1. ZnCrF6 (R-3): r2SCAN+U largest atomic magnetic moment 1.65 μB, spontaneous magnetization 0.24 T, E(lowest non-FM order) − E(FM) 1 meV per magnetic atom
2. cubic Fe$_{4}$CoRh$_{3}$ (Im-3m): r2SCAN largest atomic magnetic moment 3.36 μB, spontaneous magnetization 2.01 T, unsigned degree of spin polarisation at E$_{F}$ 71 %, E(lowest non-FM order) − E(FM) 98 meV per magnetic atom
3. monoclinic LiMnS$_{2}$ (P2$_{1}$/c): r2SCAN largest atomic magnetic moment 3.68 μB, spontaneous magnetization 0.00 T, E(lowest non-FM order) − E(FM) -3 meV per magnetic atom
4. rhombohedral NaYTc$_{2}$O$_{6}$ (R3): r2SCAN largest atomic magnetic moment 1.68 μB, spontaneous magnetization 0.00 T, E(lowest non-FM order) − E(FM) -58 meV per magnetic atom
5. orthorhombic CdPdIr$_{2}$O$_{6}$ (Cmmm): r2SCAN (remark: the magnetic order is undecided) largest atomic magnetic moment 0.30 μB, spontaneous magnetization 0.00 T, unsigned degree of spin polarisation at E$_{F}$ 0.0 %, E(lowest non-FM order) − E(FM) -4 meV per magnetic atom
6. monoclinic CoTcCl$_{6}$ (C2/c): r2SCAN+U largest atomic magnetic moment 2.65 μB, spontaneous magnetization 0.00 T, E(lowest non-FM order) − E(FM) -17 meV per magnetic atom
7. monoclinic La$_{2}$FeO$_{5}$ (P2$_{1}$/m): r2SCAN+U (remark: the magnetic order is undecided) largest atomic magnetic moment 3.42 μB, spontaneous magnetization 0.38 T, unsigned degree of spin polarisation at E$_{F}$ 76 %, E(lowest non-FM order) − E(FM) 1 meV per magnetic atom
8. monoclinic CrVAsO$_{6}$ (C2): r2SCAN largest atomic magnetic moment 2.43 μB, spontaneous magnetization 0.00 T, E(lowest non-FM order) − E(FM) -12 meV per magnetic atom
9. orthorhombic ThAl (Cmcm): r2SCAN (remark: the magnetic order is undecided) largest atomic magnetic moment 0.16 μB, spontaneous magnetization 0.10 T, unsigned degree of spin polarisation at E$_{F}$ 22 %, E(lowest non-FM order) − E(FM) 9 meV per magnetic atom
10. trigonal NbV$_{2}$O$_{6}$ (P-31m): r2SCAN largest atomic magnetic moment 1.12 μB, spontaneous magnetization 0.38 T, unsigned degree of spin polarisation at E$_{F}$ 100 %, E(lowest non-FM order) − E(FM) 14 meV per magnetic atom
11. LiCuMnS2 (Fdd2): HSE06 largest atomic magnetic moment 4.25 μB, spontaneous magnetization 0.00 T, E(lowest non-FM order) − E(FM) -73 meV per magnetic atom
12. cubic FeCoRhGa (F-43m): r2SCAN largest atomic magnetic moment 3.20 μB, spontaneous magnetization 1.16 T, unsigned degree of spin polarisation at E$_{F}$ 93 %, E(lowest non-FM order) − E(FM) 205 meV per magnetic atom
13. tetragonal Mn$_{4}$O$_{3}$Se (P-4m2): r2SCAN+rVV10 largest atomic magnetic moment 3.84 μB, spontaneous magnetization 0.00 T, E(lowest non-FM order) − E(FM) -283.8 meV per magnetic atom
14. orthorhombic EuScAl$_{2}$O$_{6}$ (Pmc2$_{1}$): r2SCAN largest atomic magnetic moment 5.93 μB, spontaneous magnetization 0.71 T, E(lowest non-FM order) − E(FM) 0.0 meV per magnetic atom
15. LaFe2PN (Cmcm): r2SCAN largest atomic magnetic moment 2.53 μB, spontaneous magnetization 0.00 T, unsigned degree of spin polarisation at E$_{F}$ 0.0 %, E(lowest non-FM order) − E(FM) -106 meV per magnetic atom
16. Rb2NiPdF6 (Fm-3m): r2SCAN+U largest atomic magnetic moment 1.69 μB, spontaneous magnetization 0.00 T, E(lowest non-FM order) − E(FM) -163 meV per magnetic atom